Simulation summary

According to DFT (r2SCAN), Ga7Sn (space group I4/mmm) has a field gradient Vzz (Sn) of 8.81 ×10²¹ V/m² and a field gradient's asymmetry (Sn) of 0.00.
According to DFT (r2SCAN), Ca2Cu7Al12 (space group P-3) has a field gradient Vzz (Ca) of -1.48 ×10²¹ V/m², a field gradient's asymmetry (Ca) of 0.00, a quadrupole coupling size (Ca) of 1.46 MHz and a highest NQR line (Ca) of 0.314 MHz.
At the DFT (r2SCAN) level, FePd6Te (space group P4/mmm) shows a mean Bader basin volume (Fe) of 10.9 Å³, a mean Bader basin volume (Pd) of 15.7 Å³ and a mean Bader basin volume (Te) of 19.1 Å³.
According to r2SCAN+U, NiTiSiO5 (space group Cc) (remark: the magnetic order is undecided) has a largest atomic moment of 1.71 μB, a magnetisation of 0.00 T and a lead of parallel spins over the best other order of 0.0 meV per magnetic atom.